Compound & Space group & Method & Result \\
\hline
intermetallic Ti$_2$Ta$_2$Nb$_3$ & No. 12 & r2SCAN meta-GGA & cell volume V (14 atoms) 248.6 Å³; volume per atom 17.76 Å³ \\
intermetallic TiFe$_4$In & No. 216 & r2SCAN meta-GGA & cell volume V (24 atoms) 331.2 Å³ \\
YZnIn & P-6m2 & PET-MAD-S 1.6 (machine-learned potential) & cell volume V (Z = 1) 67.68 Å³; volume per atom 22.56 Å³ \\
rubidium polyphosphate & No. 114 & r2SCAN meta-GGA & cell volume V (40 atoms) 652.4 Å³ \\
WHf$_3$S$_4$Se$_4$ & No. 9 & DFT (PBEsol) & cell volume V (48 atoms) 1047 Å³ \\
iron iridium gallium germanide (FeIrGaGe) & No. 216 & r2SCAN meta-GGA & cell volume V 217.4 Å³; number of formula units Z 4; volume per atom 13.59 Å³ \\
ordered Ta$_{0.5}$Nb$_{0.5}$W$_2$ & No. 12 & PET-MAD-S 1.6 (machine-learned potential) & cell volume V (12 atoms) 199.0 Å³ \\
intermetallic SrAcRh & No. 59 & rev-vdW-DF2 & cell volume V (6 atoms) 212.9 Å³ \\
titanium mononitride & - & r2SCAN meta-GGA & cell volume V 76.18 Å³; number of formula units Z 4 \\
C$_5$H$_{10}$ClN$_3$ & No. 19 & r2SCAN+rVV10 & cell volume V (76 atoms) 688.6 Å³; volume per atom 9.060 Å³ \\
Fe$_6$BSiGe & No. 174 & HSE06 hybrid DFT & cell volume V 102.2 Å³; number of formula units Z 1; volume per atom 11.35 Å³ \\
tantalum antimonide (Ta$_5$Sb) & No. 189 & r2SCAN meta-GGA & cell volume V (Z = 1) 112.0 Å³ \\
intermetallic TiIn$_3$ & No. 139 & r2SCAN meta-GGA & cell volume V 168.1 Å³; number of formula units Z 2 \\
intermetallic V$_2$Mn$_3$Al$_3$ & No. 71 & r2SCAN meta-GGA & cell volume V (16 atoms) 220.6 Å³ \\
lead zinc palladium fluoride (PbZn$_6$Pd$_7$F$_{42}$) & No. 148 & DFT (PBEsol) & cell volume V (hexagonal axes) 2139 Å³; number of formula units Z 3 \\
ordered NaIn$_{0.5}$Ga$_{0.5}$Se$_2$ & No. 82 & r2SCAN meta-GGA & cell volume V 454.1 Å³; number of atoms in the cell 16; volume per atom 28.38 Å³ \\